First-principles data

Compound & Symmetry & System & Method & Result \\
\hline
anti-Ruddlesden-Popper Ca₄P₂O & - & - & PET-OMAD-S (machine-learned potential) & lowest optical phonon at the zone centre (negative if imaginary) 103.3 cm⁻¹; mean linear thermal expansion coefficient at 300 K 16.23 10⁻⁶/K; thermal expansion coefficient across the c axis at 300 K 11.57 10⁻⁶/K; thermal expansion coefficient along the c axis at 300 K 25.56 10⁻⁶/K; mean Grüneisen parameter at 300 K 1.746; heat capacity at constant pressure at 300 K 162.12 J/(mol K) \\
Ir12Co2Ni & I4/m & -0.8% biaxial strain in the (001) plane & PBEsol+DMFT & electronic heat capacity coefficient γ 61.06 mJ/(mol K²) \\
YScZn₂Sn₂ & No. 194 & - & r²SCAN & energy above hull 30 meV/atom; cohesive energy 3.51 eV/atom; states at Fermi level 0.18 per eV per atom; unenhanced Sommerfeld coefficient 2.52 mJ/(mol K²); density 6.38 g/cm³; formation energy with spin-orbit coupling -0.579 eV/atom \\
Ti₂Co₃CuIn₂ & No. 224 & double counting: fixed, bands: r2scan, kelvin: 600 & r2SCAN+DMFT at 600 K with a fixed double counting & magnetic ions' share of the states at the poorer edge of the gap by DMFT, taken as 0 if there is no gap or a wide band sets it 0.00 %; electronic heat capacity coefficient by DMFT 29.6 mJ/(mol K²) \\
PrCo₂B₂ & No. 139 & - & PBEsol+DMFT & electronic heat capacity coefficient γ 4.680 mJ/(mol K²) \\
Th₂RuB₁₀ & No. 55 & - & r²SCAN & energy above hull 0.0 meV/atom; cohesive energy 6.80 eV/atom; states at Fermi level 0.19 per eV per atom; unenhanced Sommerfeld coefficient 6.0 mJ/(mol K²); density 8.12 g/cm³; formation energy with spin-orbit coupling -0.638 eV/atom \\
PdAuGe₂ & No. 11 & - & r²SCAN & energy above hull 121 meV/atom; cohesive energy 3.91 eV/atom; states at Fermi level 0.29 per eV per atom; unenhanced Sommerfeld coefficient 2.72 mJ/(mol K²); density 10.64 g/cm³; formation energy with spin-orbit coupling -0.090 eV/atom \\
TaPd₆Cu₅ & No. 65 & - & r²SCAN & energy above hull 4 meV/atom; cohesive energy 4.58 eV/atom; states at Fermi level 0.29 per eV per atom; unenhanced Sommerfeld coefficient 8.2 mJ/(mol K²); density 11.47 g/cm³; formation energy with spin-orbit coupling -0.240 eV/atom \\
stoichiometric Pt₅Al₃ & - & - & r²SCAN & volume change on forming from the elements -6.42 %; heat of formation -741.20 kJ/mol; energy above competing phases -2.48 kJ/mol \\
CuAu-ordered GaAs₀.₅Sb₀.₅ & No. 115 & - & PET-OMAD-S (machine-learned potential) & lowest optical phonon at the zone centre (negative if imaginary) 66.20 cm⁻¹; mean linear thermal expansion coefficient at 300 K 8.289 10⁻⁶/K; thermal expansion coefficient across the c axis at 300 K 7.214 10⁻⁶/K; thermal expansion coefficient along the c axis at 300 K 10.44 10⁻⁶/K; mean Grüneisen parameter at 300 K 0.869; heat capacity at constant pressure at 300 K 47.52 J/(mol K) \\
Y3CuGeS7 & P63 & - & r²SCAN & vibrational entropy (50 K) 31 J/(mol K); vibrational entropy (100 K) 107 J/(mol K); vibrational entropy (200 K) 248 J/(mol K); vibrational entropy (298 K) 352 J/(mol K); vibrational entropy (600 K) 550 J/(mol K); vibrational entropy (1000 K) 700 J/(mol K) \\
Ba3SmInS6 & R-3c & - & r2SCAN+rVV10 & isochoric heat capacity (50 K) 91 J/(mol K); isochoric heat capacity (100 K) 180 J/(mol K); isochoric heat capacity (200 K) 242 J/(mol K); isochoric heat capacity (298 K) 258 J/(mol K); isochoric heat capacity (600 K) 271 J/(mol K); isochoric heat capacity (1000 K) 273 J/(mol K) \\